First-principles data

Cu4Pd in P42/m, No. 84 by DFT (r2SCAN) → convex hull distance ΔE_hull 14 meV per atom, atomisation energy per atom 4.00 eV atom⁻¹, electronic DOS g(EF) 0.30 per eV per atom, bare electronic specific heat coefficient γ 3.55 mJ/(mol K²), crystallographic density Dx 9.80 g/cm³
Mn2GeAl in P4/mmm, No. 123 by PBEsol+DMFT → Sommerfeld constant 35.812 mJ/(mol K²)
TiZr2C3 in P-3m1, No. 164 by r2SCAN, quasi-harmonic to first order, at constant pressure, with the electrons' part, if any → heat capacity at constant pressure at room temperature (r2SCAN) 112.8 J/(mol K)
CoPtSi2 in P21, No. 4 by PBEsol+DMFT → Sommerfeld constant 4.256 mJ/(mol K²)
NiBF5 in C2/c, No. 15 by harmonic phonons (r2SCAN+U, with PBEsol+U's Born charges) → ω_upper/ω_lower of the lowest-lying phonon gap (r2SCAN+U, 1 if none) 1.19, zero-point vibrational energy (ZPVE) calculated with r2SCAN+U 76.9 meV per atom, r2SCAN+U vibrational entropy S_vib at 298 K 148.4 J/(mol K), phonon heat capacity at 298 K in the harmonic approximation (r2SCAN+U) 124.6 J/(mol K)
TaIrZnO6 in P42nm, No. 102 by DFT (r2SCAN) → CV,m at 50 K 27.0 J/(mol K), CV,m at 100 K 70.2 J/(mol K), CV,m at 200 K 135.0 J/(mol K), CV,m at 298 K 170.1 J/(mol K), CV,m at 600 K 207.0 J/(mol K), CV,m at 1000 K 217.8 J/(mol K)
Cu2HgSiS4 in I-42m by DFT (r2SCAN) → lowest Γ-point phonon frequency excluding acoustic modes (imaginary reported as negative) 44.62 cm^-1, mean coefficient of linear thermal expansion at room temperature 9.454 ppm/°C, overall Grueneisen parameter (T = 300 K) 1.194, Cp(300 K) 179.28 J/(mol K), S(298.15 K) 255.20 J/(mol K)
Pd12FeMn3 in P4/mmm, No. 123 by DFT (r2SCAN) → convex hull distance ΔE_hull 3 meV per atom, atomisation energy per atom 4.28 eV atom⁻¹, electronic DOS g(EF) 0.76 per eV per atom, bare electronic specific heat coefficient γ 28.5 mJ/(mol K²), crystallographic density Dx 10.56 g/cm³